Compound  Symmetry  Functional  Result  experimental value
MnAsSe  P21/c  r2SCAN  E_hull 175 meV per atom; energy of cohesion 3.33 eV atom⁻¹; total DOS at the Fermi energy 0.23 per eV per atom; bare linear specific-heat coefficient γ_b 1.62 mJ/(mol K²); theoretical density 5.51 g cm⁻³  -
TiGaAl  #141  r2SCAN  E_hull 1 meV per atom; energy of cohesion 4.18 eV atom⁻¹; total DOS at the Fermi energy 0.29 per eV per atom; bare linear specific-heat coefficient γ_b 2.07 mJ/(mol K²); theoretical density 5.20 g cm⁻³  -
ScNi9Zn2  #123  r2SCAN  E_hull 44 meV per atom; energy of cohesion 4.26 eV atom⁻¹; total DOS at the Fermi energy 0.68 per eV per atom; bare linear specific-heat coefficient γ_b 19.1 mJ/(mol K²); theoretical density 8.49 g cm⁻³  -
CaMgIn2  #123  r2SCAN  E_hull 60 meV per atom; energy of cohesion 2.53 eV atom⁻¹; total DOS at the Fermi energy 0.31 per eV per atom; bare linear specific-heat coefficient γ_b 2.92 mJ/(mol K²); theoretical density 4.85 g cm⁻³  -
CsCuZrTeS2  Cmcm  r2SCAN+rVV10  E_hull 44 meV per atom; energy of cohesion 4.55 eV atom⁻¹; total DOS at the Fermi energy 0.04 per eV per atom; bare linear specific-heat coefficient γ_b 0.60 mJ/(mol K²); theoretical density 4.79 g cm⁻³; ΔH_f (incl. SOC) -1.294 eV atom⁻¹  -
Y2CuB2  #65  r2SCAN  E_hull 87 meV per atom; energy of cohesion 5.29 eV atom⁻¹; total DOS at the Fermi energy 0.63 per eV per atom; bare linear specific-heat coefficient γ_b 7.45 mJ/(mol K²); theoretical density 5.44 g cm⁻³  -
NbCo6Ga5  #65  r2SCAN  E_hull 26 meV per atom; energy of cohesion 4.30 eV atom⁻¹; total DOS at the Fermi energy 0.33 per eV per atom; bare linear specific-heat coefficient γ_b 9.2 mJ/(mol K²); theoretical density 9.02 g cm⁻³  -
Ca2LaSb2  #164  r2SCAN+rVV10  E_hull 96 meV per atom; energy of cohesion 4.02 eV atom⁻¹; total DOS at the Fermi energy 0.68 per eV per atom; bare linear specific-heat coefficient γ_b 8.00 mJ/(mol K²); theoretical density 4.52 g cm⁻³; ΔH_f (incl. SOC) -1.169 eV atom⁻¹  -
V2NiRh  P4/mmm  r2SCAN  E_hull 36 meV per atom; energy of cohesion 5.17 eV atom⁻¹; total DOS at the Fermi energy 0.90 per eV per atom; bare linear specific-heat coefficient γ_b 8.52 mJ/(mol K²); theoretical density 8.75 g cm⁻³  -
MnTeBr  Pmmn  r2SCAN+rVV10  E_hull 105 meV per atom; energy of cohesion 3.19 eV atom⁻¹; total DOS at the Fermi energy 0.44 per eV per atom; bare linear specific-heat coefficient γ_b 3.09 mJ/(mol K²); theoretical density 5.43 g cm⁻³; ΔH_f (incl. SOC) -0.707 eV atom⁻¹  -
VPd6Zn  #123  r2SCAN  E_hull 0.0 meV per atom; energy of cohesion 4.18 eV atom⁻¹; total DOS at the Fermi energy 0.59 per eV per atom; bare linear specific-heat coefficient γ_b 11.20 mJ/(mol K²); theoretical density 10.83 g cm⁻³  -
Ba2Mg3Ge4  C2/m  r2SCAN  E_hull 7 meV per atom; energy of cohesion 3.31 eV atom⁻¹; total DOS at the Fermi energy 0.29 per eV per atom; bare linear specific-heat coefficient γ_b 6.21 mJ/(mol K²); theoretical density 4.64 g cm⁻³  -
ordered La2Ge0.5Si0.5Se  #74  r2SCAN+rVV10  E_hull 43 meV per atom; energy of cohesion 5.51 eV atom⁻¹; total DOS at the Fermi energy 0.15 per eV per atom; bare linear specific-heat coefficient γ_b 1.40 mJ/(mol K²); theoretical density 5.70 g cm⁻³  -
ScAuZnAl  #216  r2SCAN  E_hull 65 meV per atom; energy of cohesion 3.70 eV atom⁻¹; total DOS at the Fermi energy 0.26 per eV per atom; bare linear specific-heat coefficient γ_b 2.44 mJ/(mol K²); theoretical density 8.24 g cm⁻³; ΔH_f (incl. SOC) -0.587 eV atom⁻¹  -
Ce5Ir4  #62  r2SCAN  E_hull 9 meV per atom; energy of cohesion 6.15 eV atom⁻¹; total DOS at the Fermi energy 1.56 per eV per atom; bare linear specific-heat coefficient γ_b 33.12 mJ/(mol K²); theoretical density 11.76 g cm⁻³; ΔH_f (incl. SOC) -0.762 eV atom⁻¹  -
Ta5AlP2  I4/mcm  r2SCAN  E_hull 19 meV per atom; energy of cohesion 6.94 eV atom⁻¹; total DOS at the Fermi energy 0.44 per eV per atom; bare linear specific-heat coefficient γ_b 8.32 mJ/(mol K²); theoretical density 13.06 g cm⁻³; ΔH_f (incl. SOC) -0.682 eV atom⁻¹  -
YPtAg  #2  r2SCAN  E_hull 91 meV per atom; energy of cohesion 5.03 eV atom⁻¹; total DOS at the Fermi energy 0.42 per eV per atom; bare linear specific-heat coefficient γ_b 2.97 mJ/(mol K²); theoretical density 10.61 g cm⁻³; ΔH_f (incl. SOC) -0.783 eV atom⁻¹  -
Pd4SbTe  #36  r2SCAN  E_hull 99 meV per atom; energy of cohesion 3.87 eV atom⁻¹; total DOS at the Fermi energy 0.35 per eV per atom; bare linear specific-heat coefficient γ_b 4.98 mJ/(mol K²); theoretical density 9.48 g cm⁻³; ΔH_f (incl. SOC) -0.319 eV atom⁻¹  -
anti-Th3P4-type Pr4As3  -  r2SCAN+rVV10  E_hull 33 meV per atom; total DOS at the Fermi energy 0.96 per eV per atom; bare linear specific-heat coefficient γ_b 15.82 mJ/(mol K²); theoretical density 7.03 g cm⁻³  density = 7.196 g/cm³ (anti-Th3P4 type, X-ray diffraction)
Y2Zn5Sn  #63  r2SCAN  E_hull 0.0 meV per atom; energy of cohesion 2.86 eV atom⁻¹; total DOS at the Fermi energy 0.34 per eV per atom; bare linear specific-heat coefficient γ_b 6.48 mJ/(mol K²); theoretical density 6.67 g cm⁻³; ΔH_f (incl. SOC) -0.502 eV atom⁻¹  -
Mg2Cu2Al  #71  r2SCAN  E_hull 64 meV per atom; energy of cohesion 3.11 eV atom⁻¹; total DOS at the Fermi energy 0.29 per eV per atom; bare linear specific-heat coefficient γ_b 3.45 mJ/(mol K²); theoretical density 4.16 g cm⁻³  -
Co3PdGa4  #47  r2SCAN  E_hull 55 meV per atom; energy of cohesion 3.96 eV atom⁻¹; total DOS at the Fermi energy 0.28 per eV per atom; bare linear specific-heat coefficient γ_b 5.20 mJ/(mol K²); theoretical density 9.32 g cm⁻³  -
CuAuZn3  #11  r2SCAN  E_hull 58 meV per atom; energy of cohesion 2.46 eV atom⁻¹; total DOS at the Fermi energy 0.23 per eV per atom; bare linear specific-heat coefficient γ_b 2.75 mJ/(mol K²); theoretical density 10.47 g cm⁻³; ΔH_f (incl. SOC) -0.115 eV atom⁻¹  -
SnBi  #12  r2SCAN+rVV10  E_hull 90 meV per atom; energy of cohesion 2.92 eV atom⁻¹; total DOS at the Fermi energy 0.47 per eV per atom; bare linear specific-heat coefficient γ_b 2.24 mJ/(mol K²); theoretical density 8.95 g cm⁻³; ΔH_f (incl. SOC) 0.100 eV atom⁻¹  -
Ti4RhPd  #65  r2SCAN  E_hull 13 meV per atom; energy of cohesion 5.26 eV atom⁻¹; total DOS at the Fermi energy 0.65 per eV per atom; bare linear specific-heat coefficient γ_b 9.24 mJ/(mol K²); theoretical density 7.12 g cm⁻³  -
Sr2Zn5Ga  #63  r2SCAN  E_hull 44 meV per atom; energy of cohesion 2.00 eV atom⁻¹; total DOS at the Fermi energy 0.56 per eV per atom; bare linear specific-heat coefficient γ_b 10.48 mJ/(mol K²); theoretical density 5.51 g cm⁻³  -
ScPtZn3  #221  r2SCAN  E_hull 17 meV per atom; energy of cohesion 3.45 eV atom⁻¹; total DOS at the Fermi energy 0.49 per eV per atom; bare linear specific-heat coefficient γ_b 5.85 mJ/(mol K²); theoretical density 9.04 g cm⁻³; ΔH_f (incl. SOC) -0.616 eV atom⁻¹  -
VMnRh6  P4/mmm  r2SCAN  E_hull 0.0 meV per atom; energy of cohesion 5.40 eV atom⁻¹; total DOS at the Fermi energy 0.89 per eV per atom; bare linear specific-heat coefficient γ_b 16.72 mJ/(mol K²); theoretical density 11.05 g cm⁻³  -
Hf2Nb2Au  #139  r2SCAN  E_hull 3 meV per atom; energy of cohesion 6.08 eV atom⁻¹; total DOS at the Fermi energy 0.74 per eV per atom; bare linear specific-heat coefficient γ_b 8.70 mJ/(mol K²); theoretical density 12.83 g cm⁻³; ΔH_f (incl. SOC) -0.291 eV atom⁻¹  -
EuPt4Ge12  Im-3  r2SCAN  E_hull 24 meV per atom; energy of cohesion 4.57 eV atom⁻¹; total DOS at the Fermi energy 0.53 per eV per atom; bare linear specific-heat coefficient γ_b 21.1 mJ/(mol K²); theoretical density 9.22 g cm⁻³; ΔH_f (incl. SOC) -0.362 eV atom⁻¹  Sommerfeld coefficient = 219 mJ/(mol K²) (filled skutterudite)
TiNiIrZn  #119  r2SCAN  E_hull 0.0 meV per atom; energy of cohesion 5.10 eV atom⁻¹; total DOS at the Fermi energy 0.34 per eV per atom; bare linear specific-heat coefficient γ_b 3.20 mJ/(mol K²); theoretical density 11.38 g cm⁻³; ΔH_f (incl. SOC) -0.608 eV atom⁻¹  -
Ca6GaGe2  #71  r2SCAN  E_hull 96 meV per atom; energy of cohesion 3.09 eV atom⁻¹; total DOS at the Fermi energy 0.50 per eV per atom; bare linear specific-heat coefficient γ_b 10.62 mJ/(mol K²); theoretical density 2.87 g cm⁻³  -